Simulation summary

[MS2] Ge4SSeTe2 (space group R3m, No. 160), at 4.5 GPa (remark: doubtful: the gap is so narrow that the bands may be crossed or inverted): calculated electronic band gap = 0.09 eV
[GGA-PBEsol] Ge4SSe2Te (space group P4/mmm, No. 123): calculated electronic band gap = 0.00 eV
[r²SCAN+rVV10] Tl2SnS3 (space group C2/m): calculated electronic band gap = 1.07 eV; vs lab value: band gap 1.44 eV (monoclinic)
[HSE06 hybrid DFT] Ba3GaO (space group Pm-3m, No. 221), on the lattice of Ca3GaO: calculated electronic band gap = 0.00 eV
[HSE06 hybrid DFT] wurtzite ZnS (space group P63mc, No. 186): calculated electronic band gap = 3.35 eV; vs lab value: band gap 3.91 eV (2H, 2 K, gap at Gamma)
[HSE06 hybrid DFT] Na3PuCl8 (space group P2, No. 3): calculated electronic band gap = 2.44 eV
[DD-RSH-CAM with spin-orbit coupling] Si2TeS2 (space group Cc, No. 9): calculated electronic band gap = 2.60 eV
[HSE06 hybrid DFT] SrCaZn2Si2 (space group P-3m1, No. 164): calculated electronic band gap = 0.00 eV
[HSE06 hybrid DFT] RuPtO4 (space group Cmmm, No. 65) (remark: doubtful): calculated electronic band gap = 0.24 eV
[HSEsol] As5P3 (space group P1, No. 1): calculated electronic band gap = 0.25 eV
[HSE06 hybrid DFT] Pb2LiCuS2F2 (space group P-4m2, No. 115), -3.6% biaxial strain in the (001) plane: calculated electronic band gap = 2.04 eV
[r²SCAN+rVV10] Tl2CuNpCl8 (space group P2/m, No. 10): calculated electronic band gap = 0.57 eV
[GW (G0W0 from r²SCAN)] GePtS2Se2 (space group Imm2), on the lattice of SnPtS2Se2: calculated electronic band gap = 1.15 eV
[r²SCAN+rVV10] Tl3Cd2I7 (space group Pbam, No. 55): calculated electronic band gap = 1.97 eV
[HSE06 hybrid DFT] NaCu2PSe4 (space group I-42m, No. 121): calculated electronic band gap = 1.96 eV
[GAM] Ba2SrMg2Sb4 (space group C2/m, No. 12): calculated electronic band gap = 0.00 eV